compound	space group	theory	result
LiCaZnF6	P312	HSE06	unit cell volume 112.0 Å³; number of atoms in the cell 9; volume per atom 12.45 Å³
LaHTeS	Pm	MACE-MPA-0 (machine-learned potential)	volume of the unit cell (Z = 2) 215.6 Å³; volume per atom 26.96 Å³
MnFeScO4	Imma	r2SCAN	cell volume (28 atoms) 321.4 Å³
Ta2NbC3	Immm	r2SCAN	volume of the unit cell (12 atoms) 133.9 Å³